Simulation summary

Calculations on Cs$_{2}$PaS$_{3}$ (Cmcm, orthorhombic) with HSE yield a largest sphere-integrated Pa moment magnitude of 0.76 μB.
With HSE, we obtain for BaScV$_{2}$O$_{8}$ (P-3m1, trigonal) a largest sphere-integrated O moment magnitude of 0.17 μB.
Calculations on BaFeAtO$_{6}$ (P312, trigonal) with HSE yield a largest sphere-integrated Fe moment magnitude of 4.05 μB.
Calculations on CuZrTiSe$_{4}$ (Imma, orthorhombic) with HSE yield a largest sphere-integrated Ti moment magnitude of 0.83 μB.
Calculations on Sr$_{2}$NiRhO$_{6}$ (Fm-3m, cubic) with HSE yield a largest sphere-integrated Ni moment magnitude of 1.72 μB, a largest sphere-integrated Rh moment magnitude of 1.37 μB and a largest sphere-integrated O moment magnitude of 0.23 μB.
With HSE, we obtain for MgVSiO$_{5}$ (P1, triclinic) a largest sphere-integrated V moment magnitude of 0.74 μB.
With HSE, we obtain for K2Cu3CoF12 (P-1) a largest sphere-integrated Co moment magnitude of 3.11 μB, a largest sphere-integrated Cu moment magnitude of 1.25 μB and a largest sphere-integrated F moment magnitude of 0.17 μB.
Calculations on MnSc$_{2}$TeO$_{8}$ (Cmmm, orthorhombic) with HSE yield a largest sphere-integrated Mn moment magnitude of 2.66 μB.
With HSE, we obtain for FePaV$_{2}$O$_{8}$ (Cm, monoclinic) a largest sphere-integrated Fe moment magnitude of 3.45 μB and a largest sphere-integrated V moment magnitude of 0.68 μB.
Calculations on Cs$_{3}$P$_{2}$ (C2/c, monoclinic) with HSE yield a largest sphere-integrated P moment magnitude of 0.14 μB.
Calculations on Au$_{2}$Cl$_{13}$ (P-1, triclinic) with HSE yield a largest sphere-integrated Cl moment magnitude of 0.14 μB.
With HSE, we obtain for CeCoCl$_{6}$ (P-1, triclinic) a largest sphere-integrated Co moment magnitude of 2.69 μB.